DFT results

* tetragonal KCdSb [P4/nmm]: r2SCAN+rVV10 (remark: may be too low, without LO-TO splitting) phonon cut-off frequency ν_max 157 cm-1
* monoclinic Ca2CoSbO6 [P21/c]: r2SCAN+U phonon cut-off frequency ν_max 727 cm-1, ⟨ωph⟩ 341 cm-1, equivalent Debye temperature for the first phonon frequency moment 654 K, max. phononic bandgap width 38 cm-1, vibrational energy at 0 K 63.4 meV per atom, constant-volume specific heat (Cv, 298 K) 0.549 J g⁻¹ K⁻¹